r²SCAN gives NiPd6Al (Cmmm) a theoretical band gap of 0.00 eV.
HSE06 predicts that Ga1 Lu2 N5 Y2 (#166) (fixed Lu2In2GaN5 cell) has a theoretical band gap of 1.20 eV.
HSE06 gives F4 Pt1 (#43) a theoretical band gap of 3.40 eV.
r²SCAN gives Ce1 H2 Ni1 P1 (#194) a theoretical band gap of 0.00 eV.
HSE06 predicts that As6 O12 W1 (#148) has a theoretical band gap of 3.81 eV.
HSE06 gives Mo5 Ru2 (#12) a theoretical band gap of 0.00 eV.
HSE06 predicts that Pd3 S4 Sr1 (#223) has a theoretical band gap of 0.00 eV.
r2SCAN+D3(BJ)-ATM predicts that As2 In6 N3 P1 (#157) has a theoretical band gap of 0.00 eV.
HSE06 gives Mg2 O3 Zn1 (#164) a theoretical band gap of 4.97 eV.
HSE06 predicts that HgCd4Ga2Se8 (I-4m2) has a theoretical band gap of 1.50 eV.
r2SCAN+U gives Mg1 Mn1 O12 V5 (#1) a theoretical band gap of 0.44 eV.
HSE06 predicts that Ba2 O6 Tc1 Th1 (#225) has a theoretical band gap of 2.66 eV.
SCAN+rVV10 gives Hf2 S6 Sn1 (#164) (at a pressure of 1 GPa) a theoretical band gap of 1.23 eV.
DD-RSH-CAM predicts that Al6N5As (R3) has a theoretical band gap of 3.50 eV.
rev-vdW-DF2 predicts that Cu1 O1 (#64) (initial space group Cmc21) has a theoretical band gap of 0.00 eV.
HSE06 gives Sc2TaNbN4 (R3m) (1 + 1 superlattice) a theoretical band gap of 0.42 eV.